Simulation summary

Within DFT (r2SCAN), MoPd4Cu (No. 47) is found to have a CIE 1976 lightness of 86, a redness (a*) of -1, a b* coordinate in CIELAB colour space of -1 and a colour coordinate C* (CIELAB) of 1. CaMn6P4 (No. 187) was studied in DFT (r2SCAN), where its electron occupation of the 3d subshell per manganese atom equals 5.7, its DOS-weighted average of E − EF over occupied Mn 3d states equals -2.96 eV, its electron occupation of the 3p subshell per phosphorus atom equals 4.2 and its DOS-weighted average of E − EF over occupied P 3p states equals -4.25 eV. Within DFT (r2SCAN), Y2Ir3PtSi4 (No. 115) is found to have an interband imaginary permittivity ε″ at 0.5 eV of 43, an interband imaginary permittivity ε″ at 0.75 eV of 45, an interband imaginary permittivity ε″ at 1 eV of 45, an interband imaginary permittivity ε″ at 1.25 eV of 30, an interband imaginary permittivity ε″ at 1.5 eV of 21 and an interband imaginary permittivity ε″ at 2 eV of 16. RbTlW2O8 (No. 164) was studied in DFT (r2SCAN), where its hull distance equals 59 meV atom⁻¹, its cohesive energy equals 5.44 eV/atom, its density equals 5.55 g cm⁻³ and its formation energy with SOC equals -1.966 eV/atom.